r2SCAN+rVV10 gives the Ir(111)–GaTe monolayer interface a unrelaxed work of separation of 1.168 J/m², a spacing of 2.499 Å, a work function of the contact of 5.632 eV and a change of vacuum level on adding the sheet of -1.303 eV.
r2SCAN+rVV10 predicts that monolayer GaS on NbSe2 has a unrelaxed work of separation of 0.259 J/m², a spacing of 3.34 Å, a work function of the contact of 5.79 eV and a change of vacuum level on adding the sheet of -0.233 eV.
r2SCAN+rVV10 predicts that the Ir(100)–WS2 monolayer interface has a unrelaxed work of separation of 1.638 J/m², a spacing of 2.259 Å, a work function of the contact of 5.758 eV and a change of vacuum level on adding the sheet of -1.049 eV.
r2SCAN+rVV10 predicts that the HfTe2–SnS2 monolayer interface has a unrelaxed work of separation of 0.220 J/m², a spacing of 3.537 Å, a work function of the contact of 4.892 eV and a change of vacuum level on adding the sheet of 0.315 eV.
r2SCAN+rVV10 gives the Cd(0001)–BiOI monolayer interface a unrelaxed work of separation of 0.348 J/m², a spacing of 3.50 Å, a work function of the contact of 3.89 eV and a change of vacuum level on adding the sheet of 0.401 eV.
r2SCAN+rVV10 gives monolayer SnSe on Pt3Sn(111) (remark: the sheet didn't stay whole) a unrelaxed work of separation of 1.908 J/m², a spacing of 2.429 Å, a work function of the contact of 5.269 eV and a change of vacuum level on adding the sheet of -0.899 eV.
r2SCAN+rVV10 predicts that the Co(0001)–ZrSe2 monolayer interface has a unrelaxed work of separation of 1.26 J/m², a spacing of 2.24 Å, a work function of the contact of 5.04 eV and a change of vacuum level on adding the sheet of -0.0345 eV.
r2SCAN+rVV10 gives the VS2–Bi2Te3 monolayer interface a unrelaxed work of separation of 0.285 J/m², a spacing of 3.33 Å, a work function of the contact of 5.64 eV and a change of vacuum level on adding the sheet of -0.386 eV.
r2SCAN+rVV10 gives the RuO2(110)–PtS2 monolayer interface a unrelaxed work of separation of 0.395 J/m², a spacing of 2.32 Å, a work function of the contact of 5.47 eV and a change of vacuum level on adding the sheet of 0.157 eV.
r2SCAN+rVV10 gives the NiAl(110)–SnSe2 monolayer interface (remark: the sheet didn't stay whole) a unrelaxed work of separation of 4.20 J/m², a spacing of 1.95 Å, a work function of the contact of 4.89 eV and a change of vacuum level on adding the sheet of 0.607 eV.
r2SCAN+rVV10 gives the 1T-TaSe2–SnS2 monolayer interface a unrelaxed work of separation of 0.237 J/m², a spacing of 3.398 Å and a work function of the contact of 4.818 eV.
r2SCAN+rVV10 predicts that the Ir(110)–α-In2Se3 monolayer (tetrahedral In down) interface (remark: the sheet didn't stay whole) has a unrelaxed work of separation of 2.50 J/m², a spacing of 2.03 Å and a work function of the contact of 4.95 eV.
r2SCAN+rVV10 predicts that the Mg(0001)–SnO monolayer interface has a unrelaxed work of separation of 0.328 J/m², a spacing of 2.93 Å, a work function of the contact of 3.90 eV and a change of vacuum level on adding the sheet of -0.232 eV.
r2SCAN+rVV10 predicts that the TiC(100)–PtTe2 monolayer interface has a unrelaxed work of separation of 0.552 J/m², a spacing of 2.86 Å, a work function of the contact of 4.562 eV and a change of vacuum level on adding the sheet of -0.071 eV.
r2SCAN+rVV10 predicts that the CoSi2(111)–InSe monolayer interface has a unrelaxed work of separation of 0.326 J/m², a spacing of 3.02 Å, a work function of the contact of 5.11 eV and a change of vacuum level on adding the sheet of -0.373 eV.
r2SCAN+rVV10 gives the Ni(111)–TiS3 monolayer interface (remark: the sheet didn't stay whole) a unrelaxed work of separation of 2.440 J/m², a spacing of 1.941 Å, a work function of the contact of 4.935 eV and a change of vacuum level on adding the sheet of 0.075 eV.
r2SCAN+rVV10 predicts that the TaS2–SnS monolayer interface has a unrelaxed work of separation of 0.443 J/m², a spacing of 2.93 Å, a work function of the contact of 6.11 eV and a change of vacuum level on adding the sheet of -1.13 eV.
r2SCAN+rVV10 predicts that the NbSe2–MoSSe monolayer (S side down) interface has a unrelaxed work of separation of 0.305 J/m², a spacing of 3.314 Å, a work function of the contact of 5.757 eV and a change of vacuum level on adding the sheet of -0.927 eV.
r2SCAN+rVV10 gives monolayer WSe2 on Os(0001) a unrelaxed work of separation of 1.12 J/m², a spacing of 2.53 Å, a work function of the contact of 5.46 eV and a change of vacuum level on adding the sheet of -1.13 eV.
r2SCAN+rVV10 predicts that the TaN(110)–WS2 monolayer interface has a unrelaxed work of separation of 1.35 J/m², a spacing of 2.51 Å, a work function of the contact of 4.36 eV and a change of vacuum level on adding the sheet of -0.0457 eV.
r2SCAN+rVV10 predicts that the ZrC(100)–Sb2Te3 monolayer interface has a unrelaxed work of separation of 0.595 J/m², a spacing of 3.012 Å, a work function of the contact of 3.989 eV and a change of vacuum level on adding the sheet of 0.270 eV.
r2SCAN+rVV10 gives the Cu(100)–GaSe monolayer interface a unrelaxed work of separation of 0.693 J/m², a spacing of 2.42 Å, a work function of the contact of 4.63 eV and a change of vacuum level on adding the sheet of -0.573 eV.
r2SCAN+rVV10 predicts that the HfSiS–PtS2 monolayer interface has a unrelaxed work of separation of 0.294 J/m², a spacing of 3.20 Å, a work function of the contact of 4.73 eV and a change of vacuum level on adding the sheet of 0.240 eV.
r2SCAN+rVV10 predicts that monolayer ZrSe2 on In(001) has a unrelaxed work of separation of 0.495 J/m², a spacing of 3.01 Å, a work function of the contact of 4.08 eV and a change of vacuum level on adding the sheet of 1.01 eV.